| Compound | Symmetry | Case | Theory | Remark | Result |
|---|---|---|---|---|---|
| magnesium orthosilicate | Cmc21 | - | r2SCAN | - | Vzz(Si) -4.85 ×10²¹ V/m²; silicon electric field gradient (EFG) asymmetry parameter 0.23 |
| BaCoTeO6 | C2 | - | r2SCAN+U | - | mean atomic volume 14.4 Å3/atom |
| Mg3CoAl3Ge2 | P-62m | - | r2SCAN | - | 3d orbital population per Co atom (occupied states) 8.2; normalized first moment of the occupied Co 3d projected density of states about EF -1.47 eV; 3p orbital population per Al atom (occupied states) 2.4; normalized first moment of the occupied Al 3p projected density of states about EF -3.76 eV; 4s orbital population per Ge atom (occupied states) 1.5; normalized first moment of the occupied Ge 4s projected density of states about EF -8.56 eV |
| NiCu3Al2 | P-3m1 | - | PBEsol | - | elastic constant C33 282.8 GPa; elastic constant C44 53.39 GPa; Poisson's ratio νH in the Hill approximation 0.327; isotropic aggregate VP 5.642 km s⁻¹; speed of sound (shear waves, polycrystal) 2.863 km s⁻¹; θD from the mean sound velocity 413.2 K |
| Ga2HfSnO7 | P-1 | - | HSE06 | - | ΔEf -2.27 eV atom⁻¹ |
| ZrPdSi | Pnma | - | r2SCAN | - | root-mean-square displacement of silicon atoms along a at 298 K 0.067 Å; rms displacement of Si along the b axis at 298 K 0.064 Å; root-mean-square displacement of silicon along the c axis at 298 K 0.069 Å |
| PtGaSnIrS2 | P21 | - | HSE06 | - | magnetic moment 0.00 μ_B/atom |
| Pa-3 palladium diarsenide (111)/P21/c calcium titanium silicate (100) | - | - | r2SCAN+rVV10 | this method failed a lab check: work of separation | work of separation W_sep 0.71 J/m² |
| RbCuS | Pnma | - | r2SCAN + spin-orbit coupling | - | spin splitting ΔEVB 0.00 meV; linear spin-splitting coefficient for holes 0.00 eV Å; conduction band spin-splitting energy 0.00 meV; CB spin-splitting coefficient α 0.00 eV Å |
| I41/amd yttrium disilicide (001)/Pnma ZrPtGe(100) | - | - | r2SCAN+rVV10 | - | work of separation W_sep 3.94 J/m²; shortest interatomic distance across the interface 2.45 Å; contact potential across the interface 0.80 eV |
| Ti2Co2Pt2ZnAl | P-4m2 | - | r2SCAN | - | relative change in magnetic moment per unit volumetric strain, (dM/M)/(dV/V) 0.71; K 187 GPa |
| CsTl2Bi2Cl9 | P-3m1 | - | r2SCAN+rVV10 | - | splitting of the top two valence bands 1.08 eV |
| BaZnTiSe4 | P4/nbm | - | PET-OMat-S (machine-learned potential) | - | frequency of the lowest Γ-point optical mode (negative values denote imaginary frequencies) 24.60 cm⁻¹ |
| SnGe2 | Imm2 | - | PBEsol | - | electronic density of states near the Fermi level (within about 0.2 eV) 0.051 states/eV per atom |
| Cs2TeOF4 | Cmcm | electrons | r2SCAN + spin-orbit coupling | - | Seebeck coefficient at 300 K and a carrier concentration of 1e+18 cm⁻³ -694 μV K⁻¹; Seebeck coefficient at 300 K and a carrier concentration of 1e+19 cm⁻³ -495 μV K⁻¹; Seebeck coefficient at 300 K and a carrier concentration of 1e+20 cm⁻³ -299 μV K⁻¹; Seebeck coefficient at 300 K and a carrier concentration of 1e+21 cm⁻³ -113 μV K⁻¹ |
| GaAs0.625Sb0.375/GaSb on GaAs0.3125Sb0.6875(110) | - | - | HSE06 + spin-orbit coupling | - | conduction band offset (second layer relative to the first layer) 0.618 eV; valence band offset (first layer relative to the second layer) -0.387 eV; calculated band gap of the first layer 0.331 eV; calculated band gap of the second layer 0.562 eV |
| K4Na2TeO6 | P21/c | - | r2SCAN | - | √⟨u²⟩ per Cartesian component for K at 298 K 0.126 Å; √⟨u²⟩ per Cartesian component for Na at 298 K 0.137 Å; √⟨u²⟩ per Cartesian component for Te at 298 K 0.072 Å; √⟨u²⟩ per Cartesian component for O at 298 K 0.102 Å |
| Ba2MgFe2B2P4O18 | P1 | - | r2SCAN+U | - | Pugh's ductility index (B/G) 2.03; longitudinal speed of sound 6.31 km s⁻¹; shear wave velocity 3.44 km s⁻¹; vm 3.84 km s⁻¹; Debye temperature θD 498 K; minimum phonon thermal conductivity 1.4 W/mK |
| Mn4Fe2Sb3 | P-4m2 | - | r2SCAN | - | calculated energy gap including spin-orbit interaction 0.00 eV |
| MnIr3Zn2 | Cmmm | - | r2SCAN | - | Mn 3d contribution to N(EF) in states per eV per Mn atom 0.65; Ir 5d contribution to N(EF) in states per eV per Ir atom 0.72; Zn 3d contribution to N(EF) in states per eV per Zn atom 0.028 |
| MnGa2F6 | C2/c | - | r2SCAN+U | - | magnetic moment 0.00 μ_B/atom |
| Mg3Au12Ga | P4/mmm | - | r2SCAN | - | ΔEf -0.30 eV atom⁻¹ |
| Ca2GdO3 | P-3m1 | Co at an interstitial site | r2SCAN | with one O atom pushed out of its site, with the framework broken | interstitial cobalt binding energy -4.31 eV |
| NaLiCeF6 | P-31c | - | r2SCAN | - | E_CB2 − E_CB1 0.00 eV; effective mass of a hole (m*h) 11 m0; m*_DOS,h 20 m0; VB effective density of states at 300 K 2.3e+21 per cm³; splitting of the top two valence bands 0.00 eV |